According to DFT-r2SCAN, V8C3N2 [C2/m, #12] has an interband part of Im ε(ω) at a photon energy of 0.5 eV of 90, an interband part of Im ε(ω) at a photon energy of 0.75 eV of 44, an interband part of Im ε(ω) at a photon energy of 1 eV of 34, an interband part of Im ε(ω) at a photon energy of 1.25 eV of 32, an interband part of Im ε(ω) at a photon energy of 1.5 eV of 30 and an interband part of Im ε(ω) at a photon energy of 2 eV of 27.
According to DFT-r2SCAN, Ag4Te2S [C2/m] has an interband part of Im ε(ω) at a photon energy of 0.5 eV of 11, an interband part of Im ε(ω) at a photon energy of 0.75 eV of 5.1, an interband part of Im ε(ω) at a photon energy of 1 eV of 5.9, an interband part of Im ε(ω) at a photon energy of 1.25 eV of 7.5, an interband part of Im ε(ω) at a photon energy of 1.5 eV of 11 and an interband part of Im ε(ω) at a photon energy of 2 eV of 11.
At the DFT-r2SCAN level, GaRuMo6 [Pm-3, #200] shows an interband part of Im ε(ω) at a photon energy of 3 eV of 25 and an interband part of Im ε(ω) at a photon energy of 5 eV of 14.
At the DFT-r2SCAN level, Ga2Zn5Y [Immm, #71] shows an interband part of Im ε(ω) at a photon energy of 0.5 eV of 60, an interband part of Im ε(ω) at a photon energy of 0.75 eV of 36, an interband part of Im ε(ω) at a photon energy of 1 eV of 34, an interband part of Im ε(ω) at a photon energy of 1.25 eV of 38, an interband part of Im ε(ω) at a photon energy of 1.5 eV of 33 and an interband part of Im ε(ω) at a photon energy of 2 eV of 26.
According to DFT-r2SCAN, Rh2DyB2C [I4/mmm, #139] has an interband part of Im ε(ω) at a photon energy of 3 eV of 15 and an interband part of Im ε(ω) at a photon energy of 5 eV of 6.9.
At the DFT-r2SCAN level, SnIn2Mg5 [I4/mmm, #139] shows an interband part of Im ε(ω) at a photon energy of 3 eV of 8.5 and an interband part of Im ε(ω) at a photon energy of 5 eV of 1.5.
At the DFT-r2SCAN level, Zn4PtPd3 [Pmmm, #47] shows an interband part of Im ε(ω) at a photon energy of 3 eV of 8.8 and an interband part of Im ε(ω) at a photon energy of 5 eV of 6.8.
At the r²SCAN+rVV10 level, Y4PTe3 [I4/mmm] shows an interband part of Im ε(ω) at a photon energy of 0.5 eV of 10, an interband part of Im ε(ω) at a photon energy of 0.75 eV of 23, an interband part of Im ε(ω) at a photon energy of 1 eV of 18, an interband part of Im ε(ω) at a photon energy of 1.25 eV of 5.4, an interband part of Im ε(ω) at a photon energy of 1.5 eV of 3.1 and an interband part of Im ε(ω) at a photon energy of 2 eV of 2.2.
According to DFT-r2SCAN, AlNi2Ba2 [C2/c, #15] has an interband part of Im ε(ω) at a photon energy of 3 eV of 8.7 and an interband part of Im ε(ω) at a photon energy of 5 eV of 3.7.
According to DFT-r2SCAN, Zn2CuRh [P4/mmm, #123] has an interband part of Im ε(ω) at a photon energy of 0.5 eV of 31, an interband part of Im ε(ω) at a photon energy of 0.75 eV of 43, an interband part of Im ε(ω) at a photon energy of 1 eV of 34, an interband part of Im ε(ω) at a photon energy of 1.25 eV of 23, an interband part of Im ε(ω) at a photon energy of 1.5 eV of 17 and an interband part of Im ε(ω) at a photon energy of 2 eV of 16.
According to r²SCAN+rVV10, Y4SiSbSe2 [P2/m, #10] has an interband part of Im ε(ω) at a photon energy of 0.5 eV of 1.3, an interband part of Im ε(ω) at a photon energy of 0.75 eV of 0.34, an interband part of Im ε(ω) at a photon energy of 1 eV of 1.4, an interband part of Im ε(ω) at a photon energy of 1.25 eV of 4.9, an interband part of Im ε(ω) at a photon energy of 1.5 eV of 7.5 and an interband part of Im ε(ω) at a photon energy of 2 eV of 9.5.
According to DFT-r2SCAN, RhRu3 [P6_3/mmc, #194] has an interband part of Im ε(ω) at a photon energy of 0.5 eV of 93, an interband part of Im ε(ω) at a photon energy of 0.75 eV of 54, an interband part of Im ε(ω) at a photon energy of 1 eV of 46, an interband part of Im ε(ω) at a photon energy of 1.25 eV of 55, an interband part of Im ε(ω) at a photon energy of 1.5 eV of 50 and an interband part of Im ε(ω) at a photon energy of 2 eV of 55.
At the DFT-r2SCAN level, LaRuSn2 [Cmcm] shows an interband part of Im ε(ω) at a photon energy of 3 eV of 15 and an interband part of Im ε(ω) at a photon energy of 5 eV of 11.
At the DFT-r2SCAN level, InNb2Ta [Cmmm, #65] shows an interband part of Im ε(ω) at a photon energy of 0.5 eV of 53, an interband part of Im ε(ω) at a photon energy of 0.75 eV of 33, an interband part of Im ε(ω) at a photon energy of 1 eV of 32, an interband part of Im ε(ω) at a photon energy of 1.25 eV of 34, an interband part of Im ε(ω) at a photon energy of 1.5 eV of 28 and an interband part of Im ε(ω) at a photon energy of 2 eV of 22.
According to DFT-r2SCAN, CuCo2Si2 [P4/mbm, #127] has an interband part of Im ε(ω) at a photon energy of 0.5 eV of 56, an interband part of Im ε(ω) at a photon energy of 0.75 eV of 31, an interband part of Im ε(ω) at a photon energy of 1 eV of 23, an interband part of Im ε(ω) at a photon energy of 1.25 eV of 19, an interband part of Im ε(ω) at a photon energy of 1.5 eV of 16 and an interband part of Im ε(ω) at a photon energy of 2 eV of 17.
At the DFT-r2SCAN level, Ni2Y3Ge4 [C2/m, #12] shows an interband part of Im ε(ω) at a photon energy of 0.5 eV of 50, an interband part of Im ε(ω) at a photon energy of 0.75 eV of 29, an interband part of Im ε(ω) at a photon energy of 1 eV of 26, an interband part of Im ε(ω) at a photon energy of 1.25 eV of 22, an interband part of Im ε(ω) at a photon energy of 1.5 eV of 20 and an interband part of Im ε(ω) at a photon energy of 2 eV of 14.